At the r²SCAN+SOC level, NaAgRuCl6 (P-31c) shows an orbital moments (spins along [0 1 −0.84], Ru) of 0.109 μB, an orbital moments (spins along [0 1 −0.84], Cl) of 0.007 μB, an orbital moments (spins along [0 1 0.40], Ru) of 0.099 μB and an orbital moments (spins along [0 1 0.40], Cl) of 0.006 μB. According to r²SCAN+SOC, KBiCuCl6 (C2) has an orbital moments (spins along b, Cu) of 0.027 μB and an orbital moments (spins along [0.70 0 1], Cu) of 0.027 μB. At the r²SCAN+SOC level, Rh2CrIn (I4/mmm) shows an orbital moments (spins along [0 1 0.05], Rh) of 0.017 μB and an orbital moments (spins along a, Rh) of 0.004 μB. According to r²SCAN+SOC, GaCrTaO6 (P42nm, no. 102) has an orbital moments (spins along c, Cr) of -0.030 μB, an orbital moments (spins along c, Ta) of -0.003 μB, an orbital moments (spins along a, Cr) of -0.035 μB and an orbital moments (spins along a, Ta) of -0.002 μB. At the r²SCAN+SOC level, NiPd4Pt2 (Cmmm, no. 65) shows an orbital moments (spins along a, Ni) of 0.064 μB and an orbital moments (spins along c, Ni) of 0.074 μB. According to r²SCAN+SOC, Nb2MnRh3 (Cmmm, no. 65) has an orbital moments (spins along c, Nb) of -0.013 μB. At the r²SCAN+SOC level, CoIr7 (Fm-3m, no. 225) shows an orbital moments (spins along a, Co) of 0.070 μB. According to r²SCAN+SOC, VAl (P21/m) has an orbital moments (spins along b, V) of -0.015 μB.